DFT results

| compound | space group | functional | largest local moment [μ_B] | magnetisation μ_0M [T] | magnitude of the spin polarization at the Fermi level [%] | energy of the lowest non-ferromagnetic order relative to the ferromagnetic state [meV per magnetic atom] |
|---|---|---|---|---|---|---|
| Mn2KH6 | Fm-3m, #225 | r2SCAN | 3.56 | 1.01 | 100 | 32 |
| CoSc3C4 | Immm, #71 | r2SCAN | 0.59 | 0.00 | 0.00 | -6 |